Computed values

FePb2TaO6 (Pmma, #51) by rSCAN (remark: not the ground state) -> magnetic moment per formula unit 5.00 μB
MgFe2O3 (C2/m, #12) by WC (remark: not the ground state) -> magnetic moment per formula unit 0.00 μB
Sc2TiSbO6 (R3, #146) by LDA (remark: another spin order may be lower) -> magnetic moment per formula unit 0.94 μB
La2YRhO6 (Pmc2_1, #26) by r2SCAN -> magnetic moment per formula unit 0.00 μB
Cs2MgBr4 (I4/mmm, #139) by r2SCAN+rVV10 -> magnetic moment per formula unit 0.00 μB
Rb4CePa3O12 (Im-3m, #229) by r2SCAN -> magnetic moment per formula unit 0.00 μB
1T-VSe2 by PBE0 -> magnetic moment per formula unit 1.00 μB
MnFe14Si (Cmmm, #65) by r2SCAN -> magnetic moment per formula unit 38.84 μB
VHg (Pm-3m, #221) by WC (remark: not the ground state) -> magnetic moment per formula unit 2.07 μB
BaIr4Bi12 (Im-3, #204) by r2SCAN -> magnetic moment per formula unit 0.00 μB
Fe6CoIr (P4/mmm, #123) by r2SCAN -> magnetic moment per formula unit 19.24 μB
NaMnO2 (Cmcm, #63) by r2SCAN+U -> magnetic moment per formula unit 0.00 μB
Eu3P3N7 (P2/c, #13) by r2SCAN -> magnetic moment per formula unit 21.00 μB
Nb2IrCo (R-3m, #166) by OFR2 -> magnetic moment per formula unit 0.01 μB
LaPdNi4 (Cmmm, #65) by r2SCAN -> magnetic moment per formula unit 1.67 μB
CsLa2AgSe4 (Cmcm, #63) by r2SCAN+rVV10 -> magnetic moment per formula unit 0.00 μB
SnAs2O7 (R-3, #148) by r2SCAN+rVV10 -> magnetic moment per formula unit 0.00 μB
Sr2PtZn3 (Cm, #8) by r2SCAN -> magnetic moment per formula unit 0.00 μB
Al2Ge2O7 (P-31m, #162) by r2SCAN -> magnetic moment per formula unit 0.00 μB
NaZnAs (P63/mmc) by r2SCAN -> magnetic moment per formula unit 0.00 μB
Ac4N2S3 (C2/m) by r2SCAN -> magnetic moment per formula unit 0.00 μB
NaIrO3 (R-3, #148) by r2SCAN+rVV10 -> magnetic moment per formula unit 0.00 μB
Cs3NaSe (Pm-3m, #221) by r2SCAN+rVV10 -> magnetic moment per formula unit 0.00 μB
Y2InSn (P4/mmm, #123) by r2SCAN -> magnetic moment per formula unit 0.00 μB
TlOCl (Pmmn) by optB86b-vdW -> magnetic moment per formula unit 0.00 μB
TiH (C2/m, #12) by r2SCAN -> magnetic moment per formula unit 0.00 μB
Hf8MnB18 (R-3m, #166) by r2SCAN -> magnetic moment per formula unit 3.66 μB
Zr2VN3 (Immm, #71) by AM05 (remark: other calculations of this phase find no net moment) -> magnetic moment per formula unit 1.31 μB
MgTi3N4 (Pm-3m, #221) by r2SCAN -> magnetic moment per formula unit 0.00 μB
Mn7(PO4)6 (P-1, #2) by r2SCAN+U (remark: the magnetic order is undecided) -> magnetic moment per formula unit 21.00 μB
LaFe2Si (P6_3/mmc, #194) by LDA (remark: another spin order may be lower) -> magnetic moment per formula unit 2.38 μB
TiH2I3 (P6_3/mmc, #194) by r2SCAN+U+rVV10 -> magnetic moment per formula unit 0.00 μB